Simulation summary

Task: estimate the DFT-r2SCAN result for YAuBi (space group Pnma, orthorhombic).
Answer: volume of the unit cell 310.1 Å³ and number of formula units Z 4

Task: estimate the DFT-HSE06 result for ZrGeO₄ (space group C2/m, monoclinic).
Answer: cell volume V 310.7 Å³ and number of formula units Z 4